First-principles data

| compound | space group | functional | result |
|---|---|---|---|
| Ba2AuScO6 | Fm-3m | r2SCAN | rms vibrational amplitude of barium along a single axis at T = 0 K 0.034 Å; rms vibrational amplitude of gold along a single axis at T = 0 K 0.024 Å; rms vibrational amplitude of scandium along a single axis at T = 0 K 0.040 Å; rms vibrational amplitude of oxygen along a single axis at T = 0 K 0.059 Å |
| Gd2TiO5 | P21/c | r2SCAN | rms vibrational amplitude of gadolinium along a single axis at T = 0 K 0.031 Å; rms vibrational amplitude of titanium along a single axis at T = 0 K 0.038 Å; rms vibrational amplitude of oxygen along a single axis at T = 0 K 0.059 Å |
| LiPrO2 | P21/c | r2SCAN | rms vibrational amplitude of lithium along a single axis at T = 0 K 0.085 Å; rms vibrational amplitude of praseodymium along a single axis at T = 0 K 0.031 Å; rms vibrational amplitude of oxygen along a single axis at T = 0 K 0.057 Å |
| Zn2Sn3O8 | P63mc | r2SCAN | rms vibrational amplitude of zinc along a single axis at T = 0 K 0.042 Å; rms vibrational amplitude of tin along a single axis at T = 0 K 0.031 Å; rms vibrational amplitude of oxygen along a single axis at T = 0 K 0.053 Å |
| ordered Hg0.5Zn0.5S | Pna21 | r2SCAN | rms vibrational amplitude of mercury along a single axis at T = 0 K 0.045 Å; rms vibrational amplitude of zinc along a single axis at T = 0 K 0.049 Å; rms vibrational amplitude of sulfur along a single axis at T = 0 K 0.051 Å |
| AgCrZrS4 | Imma | r2SCAN | rms vibrational amplitude of silver along a single axis at T = 0 K 0.047 Å; rms vibrational amplitude of chromium along a single axis at T = 0 K 0.044 Å; rms vibrational amplitude of zirconium along a single axis at T = 0 K 0.046 Å; rms vibrational amplitude of sulfur along a single axis at T = 0 K 0.051 Å |
| Sc3Hf5N8 | R-3m | r2SCAN | rms vibrational amplitude of scandium along a single axis at T = 0 K 0.038 Å; rms vibrational amplitude of hafnium along a single axis at T = 0 K 0.027 Å; rms vibrational amplitude of nitrogen along a single axis at T = 0 K 0.050 Å |
| Sr3P14 | P21/c | r2SCAN | rms vibrational amplitude of strontium along a single axis at T = 0 K 0.052 Å; rms vibrational amplitude of phosphorus along a single axis at T = 0 K 0.057 Å |
| NaLiSe | Pnma | r2SCAN | rms vibrational amplitude of sodium along a single axis at T = 0 K 0.072 Å; rms vibrational amplitude of lithium along a single axis at T = 0 K 0.091 Å; rms vibrational amplitude of selenium along a single axis at T = 0 K 0.046 Å |
| Ta2Te3 | C2/m | r2SCAN+rVV10 | rms vibrational amplitude of tantalum along a single axis at T = 0 K 0.031 Å; rms vibrational amplitude of tellurium along a single axis at T = 0 K 0.036 Å |
| YCuSb2 | P4/nmm | r2SCAN | rms vibrational amplitude of yttrium along a single axis at T = 0 K 0.042 Å; rms vibrational amplitude of copper along a single axis at T = 0 K 0.055 Å; rms vibrational amplitude of antimony along a single axis at T = 0 K 0.038 Å |
| CaMgAu | Pnma | r2SCAN | rms vibrational amplitude of calcium along a single axis at T = 0 K 0.055 Å; rms vibrational amplitude of magnesium along a single axis at T = 0 K 0.061 Å; rms vibrational amplitude of gold along a single axis at T = 0 K 0.038 Å |
| Ho2NiB4O10 | P21/c | r2SCAN+U | rms vibrational amplitude of holmium along a single axis at T = 0 K 0.028 Å; rms vibrational amplitude of nickel along a single axis at T = 0 K 0.037 Å; rms vibrational amplitude of boron along a single axis at T = 0 K 0.048 Å; rms vibrational amplitude of oxygen along a single axis at T = 0 K 0.048 Å |
| MgGeN2 | I-42d | r2SCAN | rms vibrational amplitude of magnesium along a single axis at T = 0 K 0.049 Å; rms vibrational amplitude of germanium along a single axis at T = 0 K 0.033 Å; rms vibrational amplitude of nitrogen along a single axis at T = 0 K 0.050 Å |
| Ba2RhO4 | I41/acd | r2SCAN | rms vibrational amplitude of barium along a single axis at T = 0 K 0.036 Å; rms vibrational amplitude of rhodium along a single axis at T = 0 K 0.030 Å; rms vibrational amplitude of oxygen along a single axis at T = 0 K 0.064 Å |